First-principles data

Task: estimate the r²SCAN+rVV10 result for orthorhombic SiAs2 [Pbam].
Answer: electron effective mass parallel to the layers 0.24 m₀, density-of-states mass of conduction electrons 0.77 m₀, effective density of states for electrons at T = 300 K 1.7e+19 cm^-3, energy distance from the lowest conduction band to the next 0.00 eV, hole effective mass m<sub>h</sub>* 0.49 m₀ and in-plane m<sub>h</sub>* 0.38 m₀

Q: What does r²SCAN+rVV10 give for CuP<sub>4</sub>Se<sub>3</sub>Cl [P2<sub>1</sub>/c]?
A: The electron effective mass parallel to the layers is 3.3 m₀, the density-of-states mass of conduction electrons is 4.7 m₀, the effective density of states for electrons at T = 300 K is 2.5e+20 cm^-3, the energy distance from the lowest conduction band to the next is 0.00 eV, the hole effective mass m<sub>h</sub>* is 2.5 m₀ and the in-plane m<sub>h</sub>* is 2.4 m₀.

Task: estimate the r²SCAN+rVV10 result for palladous nitrate [P2<sub>1</sub>/c].
Answer: electron effective mass parallel to the layers 7.9 m₀, density-of-states mass of conduction electrons 17 m₀, effective density of states for electrons at T = 300 K 1.8e+21 cm^-3, energy distance from the lowest conduction band to the next 0.00 eV, hole effective mass m<sub>h</sub>* 4.3 m₀ and in-plane m<sub>h</sub>* 3.0 m₀

Q: What does r²SCAN+rVV10 give for C<sub>8</sub>H<sub>7</sub>KO<sub>2</sub>Se [P2<sub>1</sub>/c]?
A: The electron effective mass parallel to the layers is 26 m₀, the density-of-states mass of conduction electrons is 14 m₀, the effective density of states for electrons at T = 300 K is 1.4e+21 cm^-3, the energy distance from the lowest conduction band to the next is 0.00 eV, the hole effective mass m<sub>h</sub>* is 6.4 m₀ and the in-plane m<sub>h</sub>* is 5.6 m₀.

Q: What does r²SCAN+rVV10 give for Na<sub>7</sub>O<sub>2</sub>I<sub>3</sub> [Cmmm]?
A: The electron effective mass parallel to the layers is 0.32 m₀, the density-of-states mass of conduction electrons is 0.33 m₀, the effective density of states for electrons at T = 300 K is 4.9e+18 cm^-3, the energy distance from the lowest conduction band to the next is 1.09 eV, the hole effective mass m<sub>h</sub>* is 6.1 m₀ and the in-plane m<sub>h</sub>* is 4.2 m₀.

Task: estimate the r²SCAN+U+rVV10 result for C<sub>4</sub>H<sub>8</sub>CoO<sub>7</sub> [P-1].
Answer: electron effective mass parallel to the layers 3.5 m₀, density-of-states mass of conduction electrons 4.3 m₀, effective density of states for electrons at T = 300 K 2.2e+20 cm^-3, energy difference from the first conduction band to the next with the same spin 0.32 eV, separation between the spin-up and spin-down conduction band minima 0.09 eV and hole effective mass m<sub>h</sub>* 32 m₀

Q: What does r²SCAN+U+rVV10 give for Co<sub>5</sub>FeO<sub>12</sub> [C2/m]?
A: The electron effective mass parallel to the layers is 1.9 m₀, the density-of-states mass of conduction electrons is 2.6 m₀, the effective density of states for electrons at T = 300 K is 1e+20 cm^-3, the energy difference from the first conduction band to the next with the same spin is 0.13 eV, the separation between the spin-up and spin-down conduction band minima is 0.34 eV and the hole effective mass m<sub>h</sub>* is 3.1 m₀.

Task: estimate the r²SCAN+rVV10 result for BiBrCl<sub>2</sub> [Cm].
Answer: electron effective mass parallel to the layers 0.66 m₀, density-of-states mass of conduction electrons 1.2 m₀, effective density of states for electrons at T = 300 K 3.5e+19 cm^-3, energy distance from the lowest conduction band to the next 0.72 eV, hole effective mass m<sub>h</sub>* 1.9 m₀ and in-plane m<sub>h</sub>* 2.1 m₀

Q: What does r²SCAN+rVV10 give for C<sub>14</sub>H<sub>10</sub>CdN<sub>6</sub>S<sub>2</sub> [P-1]?
A: The electron effective mass parallel to the layers is 2.2 m₀, the density-of-states mass of conduction electrons is 4.2 m₀, the effective density of states for electrons at T = 300 K is 2.2e+20 cm^-3, the energy distance from the lowest conduction band to the next is 0.82 eV, the hole effective mass m<sub>h</sub>* is 1.2 m₀ and the in-plane m<sub>h</sub>* is 0.98 m₀.

Q: What does r²SCAN+rVV10 give for Ge3(BF4)F5 [P21/c]?
A: The electron effective mass parallel to the layers is 5.0 m₀, the density-of-states mass of conduction electrons is 6.9 m₀, the effective density of states for electrons at T = 300 K is 4.5e+20 cm^-3, the energy distance from the lowest conduction band to the next is 0.00 eV, the hole effective mass m<sub>h</sub>* is 7.9 m₀ and the in-plane m<sub>h</sub>* is 6.6 m₀.

Q: What does r²SCAN+rVV10 give for monoclinic CdPbI2Br2 [C2/m]?
A: The electron effective mass parallel to the layers is 0.53 m₀, the density-of-states mass of conduction electrons is 0.82 m₀, the effective density of states for electrons at T = 300 K is 1.9e+19 cm^-3, the energy distance from the lowest conduction band to the next is 0.24 eV, the hole effective mass m<sub>h</sub>* is 1.1 m₀ and the in-plane m<sub>h</sub>* is 0.90 m₀.

Q: What does r²SCAN+rVV10 give for AgB<sub>2</sub>AsO<sub>6</sub> [C2/c]?
A: The electron effective mass parallel to the layers is 0.65 m₀, the density-of-states mass of conduction electrons is 0.68 m₀, the effective density of states for electrons at T = 300 K is 1.4e+19 cm^-3, the energy distance from the lowest conduction band to the next is 2.41 eV, the hole effective mass m<sub>h</sub>* is 10 m₀ and the in-plane m<sub>h</sub>* is 7.0 m₀.

Q: What does r²SCAN+rVV10 give for Nb<sub>2</sub>SiTe<sub>4</sub> [P-1]?
A: The electron effective mass parallel to the layers is 0.31 m₀, the density-of-states mass of conduction electrons is 0.79 m₀, the effective density of states for electrons at T = 300 K is 1.8e+19 cm^-3, the energy distance from the lowest conduction band to the next is 0.45 eV, the hole effective mass m<sub>h</sub>* is 0.90 m₀ and the in-plane m<sub>h</sub>* is 0.76 m₀.

Q: What does r²SCAN+rVV10 give for chromium difluoride dioxide [P2<sub>1</sub>/c]?
A: The electron effective mass parallel to the layers is 8.4 m₀, the density-of-states mass of conduction electrons is 14 m₀, the effective density of states for electrons at T = 300 K is 1.3e+21 cm^-3, the energy distance from the lowest conduction band to the next is 0.00 eV, the hole effective mass m<sub>h</sub>* is 20 m₀ and the in-plane m<sub>h</sub>* is 19 m₀.

Q: What does r²SCAN+rVV10 give for C<sub>3</sub>H<sub>7</sub>KN<sub>8</sub>O<sub>4</sub> [P-1]?
A: The electron effective mass parallel to the layers is 22 m₀, the density-of-states mass of conduction electrons is 15 m₀, the effective density of states for electrons at T = 300 K is 1.5e+21 cm^-3, the energy distance from the lowest conduction band to the next is 0.00 eV, the hole effective mass m<sub>h</sub>* is 7.1 m₀ and the in-plane m<sub>h</sub>* is 6.6 m₀.